{"compound": "ZrSn2Se4", "space_group": "Pbam, No. 55", "system": "mobile electrons", "method": "r2SCAN + SOC", "remark": "The undoped crystal's own electrons and holes change the coefficient by 10 μV/K or more up to 10¹⁸ per cm³ at 600 K and up to 10¹⁹ at 900 K, and the second set's often at heavier doping and lower temperature too. Those values hang on the gap, and on giving electrons and holes the same relaxation time. r2SCAN usually makes a gap too narrow. HSE06 gives these bands a gap of 0.99 eV", "thermoelectric power (TEP) at 900 K with doping of 1e+18 per cubic centimetre [μV/K]": -111, "thermoelectric power (TEP) at 900 K with doping of 1e+19 per cubic centimetre [μV/K]": -411, "thermoelectric power (TEP) at 900 K with doping of 1e+20 per cubic centimetre [μV/K]": -304, "thermoelectric power (TEP) at 900 K with doping of 1e+21 per cubic centimetre [μV/K]": -110}
{"compound": "K3NaTh2O6", "space_group": "C2/c, No. 15", "system": "Na-site Ho", "method": "r2SCAN with HSE06 band edges", "remark": "further charges may be stable", "emission linewidth at 300 K for hole capture by the +1 charge state [eV]": 0.59}
{"compound": "Fe2TaAl", "space_group": "P4/mmm, No. 123", "method": "PBEsol+DMFT at 600 K with a fixed double counting, paramagnetic", "paramagnetic DMFT band gap [eV]": 0.0, "mass enhancement m*/m from DFT+DMFT": 1.52, "DMFT-calculated electronic heat capacity coefficient per f.u. [mJ/(mol K²)]": 4.6, "max. local √⟨m_z²⟩ (DMFT) [μ_B]": 1.69, "largest PM-state long-lived site magnetic moment along one axis calculated with DMFT [μ_B]": 0.20}
{"compound": "ScAgAl", "space_group": "Amm2", "method": "PET-OMat-S (machine-learned potential)", "K_0 [GPa]": 81}
{"compound": "Co3NiGa4", "space_group": "P4/mmm, No. 123", "method": "DFT (r2SCAN)", "bare plasma frequency ω_pl [eV]": 4.14, "rms Fermi velocity ⟨v_F²⟩^(1/2) [×10⁵ m/s]": 4.65, "product of electrical resistivity ρ and carrier mean free path λ [×10⁻¹⁶ Ω m²]": 14.7, "minimum unscreened plasma frequency [eV]": 4.11, "max. plasma freq. [eV]": 4.16, "ρ_0λ along the best axis [×10⁻¹⁶ Ω m²]": 14.3}
{"compound": "Ac2O2(CN2)", "space_group": "P-3m1, No. 164", "method": "DFT (r2SCAN)", "m_e* (∥ ab) [m_e]": 0.51, "electron effective mass along [001] [m_e]": 0.66}
{"compound": "LaGa2", "space_group": "P6/mmm, No. 191", "method": "DFT (r2SCAN)", "Ga–Ga nearest-neighbor distance [Å]": 2.48, "minimum La–Ga interatomic distance [Å]": 3.35}
{"compound": "CaAl2Cl8", "space_group": "I41/acd", "method": "r2SCAN+rVV10", "mean Bader charge on calcium atoms [e]": 1.63, "mean Bader charge on aluminum atoms [e]": 2.46, "mean Bader charge on chlorine atoms [e]": -0.82}
{"compound": "BiCu3S3", "space_group": "P2_12_12_1, No. 19", "system": "Bi vacancy defect, in the growth that favours it most", "method": "r2SCAN with HSE06 band edges", "defect formation energy at the valence band maximum (q = +1) [eV]": 2.00, "defect formation energy at the valence band maximum (q = 0) [eV]": 2.63, "defect formation energy at the valence band maximum (q = -2) [eV]": 3.92, "defect formation energy at the valence band maximum (q = -3) [eV]": 4.40}
{"compound": "YRh4Zn3", "space_group": "P4/mmm, No. 123", "method": "DFT (r2SCAN)", "elastic tensor component C11 [GPa]": 256, "elastic tensor component C12 [GPa]": 98.0, "elastic tensor component C13 [GPa]": 129, "elastic tensor component C33 [GPa]": 228, "elastic tensor component C44 [GPa]": 77.2, "elastic tensor component C66 [GPa]": 56.7}
{"compound": "Cu5Si", "space_group": "Cm", "method": "DFT (r2SCAN)", "remark": "metallic, and in good metals electrons carry most of the heat", "ratio of bulk modulus to shear modulus": 3.09, "speed of longitudinal sound waves [km s⁻¹]": 5.30, "shear sound velocity [km s⁻¹]": 2.52, "v_m [km s⁻¹]": 2.84, "Debye temperature T_D [K]": 373, "κ_min [W m⁻¹ K⁻¹]": 1.1}
{"compound": "ZrTaPd14", "space_group": "P4/mmm, No. 123", "method": "DFT (r2SCAN)", "calculated E_gap with SO coupling [eV]": 0.00}
{"compound": "Li3PTe4", "space_group": "I-42m", "method": "DFT-LDA", "remark": "doubtful", "average ε_∞": 8.397, "zero-frequency electronic refractive index (directional average)": 2.898}
{"compound": "Pnna BiTaO4(100) on Pnma Li3PO4(100)", "method": "r2SCAN+rVV10", "work of interfacial separation [J/m²]": 0.75, "minimum interfacial distance [Å]": 1.84, "interface dipole Δ [eV]": 0.62}
{"compound": "BaYCoMnO5", "space_group": "P4mm, No. 99", "method": "r2SCAN+U", "V_zz(Co) [×10²¹ V/m²]": 7.64, "EFG asymmetry parameter η at the Co site": 0.84, "modulus of the cobalt nuclear quadrupole coupling e²Qq/h [MHz]": 77.6, "position of the highest-frequency peak in the cobalt NQR spectrum [MHz]": 15.4, "V_zz(Mn) [×10²¹ V/m²]": -1.70, "EFG asymmetry parameter η at the Mn site": 0.01}
{"compound": "MgGeN2", "space_group": "I-42d, No. 122", "system": "positive charge carriers (holes)", "method": "r2SCAN + SOC", "maximum PF/τ at 300 K [×10¹⁰ W/(m K² s)]": 32, "maximum PF/τ at 600 K [×10¹⁰ W/(m K² s)]": 64, "maximum PF/τ at 900 K [×10¹⁰ W/(m K² s)]": 73}
{"compound": "Mg8MoCd7Sn16As32", "space_group": "P-4, No. 81", "method": "r2SCAN+rVV10", "magnetic moment per atom [μB per atom]": 0.0}
{"compound": "BaPd2SnS4", "space_group": "I-42m", "method": "DFT (r2SCAN)", "modulus of rigidity [GPa]": 23.0, "modulus of elasticity in tension [GPa]": 61.8, "Poisson's ratio ν": 0.34, "theoretical density [g/cm³]": 5.41, "inverse volume compressibility [GPa]": 60.2, "A^U": 0.82}
{"compound": "Ti8VBi2", "space_group": "C2/m, No. 12", "method": "DFT (r2SCAN)", "elastic tensor component C11 [GPa]": 145, "elastic tensor component C12 [GPa]": 55.2, "elastic tensor component C13 [GPa]": 58.5, "elastic tensor component C22 [GPa]": 199, "elastic tensor component C23 [GPa]": 71.8, "elastic tensor component C33 [GPa]": 155}
{"compound": "ScW2Fe9", "space_group": "R-3m, No. 166", "method": "DFT (r2SCAN)", "resistivity–mean free path product along the worst axis [×10⁻¹⁶ Ω m²]": 18.6, "transport spin polarization [%]": 30}
{"compound": "In6MoO12", "space_group": "R-3", "system": "(11-20) surface, ending in In over O, O, In and O, from the bulk band edges", "method": "DFT (r2SCAN)", "valence band maximum below the vacuum level [eV]": 6.1}
{"compound": "LiY3GeS7", "space_group": "P63", "method": "hybrid DFT (HSE06)", "calculated E_g^dir [eV]": 3.15, "calculated E_gap with SO coupling [eV]": 3.08}
{"compound": "Ba2RhPtIn6", "space_group": "Immm, No. 71", "method": "DFT (r2SCAN)", "V_zz(Ba) [×10²¹ V/m²]": 5.16, "EFG asymmetry parameter η at the Ba site": 0.19, "modulus of the barium nuclear quadrupole coupling e²Qq/h [MHz]": 29.4, "position of the highest-frequency peak in the barium NQR spectrum [MHz]": 14.8, "V_zz(Rh) [×10²¹ V/m²]": -0.66, "EFG asymmetry parameter η at the Rh site": 0.61}
{"compound": "Ni2MnGeO6", "space_group": "R3, No. 146", "method": "r2SCAN+U", "distance to the convex hull [meV per atom]": 79, "theoretical density [g/cm³]": 6.01}